Simulation summary

Nb5Ir7 (Pmm2) by SevenNet-l3i5 (machine-learned potential) → cell volume (12 atoms) 191.6 Å³
beta-NiZn (Pm-3m) by DFT (r2SCAN) → cell volume (Z = 1) 23.18 Å³
K2NbO3Cl (Aem2) by r²SCAN+rVV10 → cell volume (Z = 4) 474.3 Å³
MgZnSe2 (I-42d) by optB86b-vdW → cell volume (16 atoms) 395.9 Å³, volume per atom 24.74 Å³
LiSnSb (Cmc21) by DFT (PBEsol) → cell volume (Z = 4) 292.6 Å³
Ta3W2Ti (P3m1) by PET-MAD-S 1.6 (machine-learned potential) → cell volume (Z = 1) 102.1 Å³
K2PtSe2 (Immm) by rev-vdW-DF2 → cell volume 271.2 Å³, number of formula units Z 2
Ti2GeSi3 (C2) by SevenNet-0 (machine-learned potential) → cell volume 176.2 Å³, number of atoms in the cell 12
HfV2TiSi8 (Cm) by DFT (PBEsol) → cell volume 332.3 Å³, number of atoms in the cell 24, volume per atom 13.85 Å³
Hf4NiZn (Cmmm) by HISS → cell volume (Z = 2) 226.7 Å³
TaSn2S3Se3 (P3m1) by PBE+D3(BJ) → cell volume (Z = 1) 202.6 Å³
YFe4Sn6 (I-42m) by DFT (PBEsol) → cell volume 406.7 Å³, number of atoms in the cell 22, volume per atom 18.49 Å³
IrNiGeSi (Pmm2) by MACE-MPA-0 (machine-learned potential) → cell volume (Z = 1) 54.10 Å³, volume per atom 13.53 Å³
InSb2Ga6Al3P12 (C2) by DFT (r2SCAN) → cell volume 1047 Å³, number of formula units Z 2
YCuS2 (Pnma) by SevenNet-l3i5 (machine-learned potential) → cell volume (Z = 4) 334.8 Å³
Rb6K2Na3InAl4F24 (Cm) by DFT (r2SCAN) → cell volume (80 atoms) 1170 Å³